Calculated properties

Formula; Space group; experiment; Method; Remark; Calculated VBM–CBM gap [eV]
Ag2NaK3As2; Pm; -; HSE06; -; 1.54
AuSb2Xe2F12; P-1; -; r2SCAN+rVV10; -; 1.04
ScSi2 (scandium disilicide); C2/m; -; r²SCAN; -; 0.00
Bi2Sr2S5; Pnma; -; G0W0 with spin-orbit coupling; -; 1.63
PuTlCl4; C2/c; -; HSE06; -; 3.43
SnGaZnAs3; P2_1; -; HSE06; -; 0.81
AuCsSb2; C2/m; -; HSE06; -; 0.00
Sr2SbCl; I4_1/amd; -; HSE06; -; 1.38
AgHg(CO3)2; C2/c; -; HSE06; -; 1.32
ReSTe; F-43m; -; PBEsol; doubtful: the gap is so narrow that the bands may be crossed or inverted; 0.09
In7Te10; R32; -; CAM-B3LYP; -; 4.33
c-zirconium(IV) nitride; -; band gap = 1.6 eV (cubic (c-Zr3N4)); GW (G0W0 from r2SCAN); -; 1.47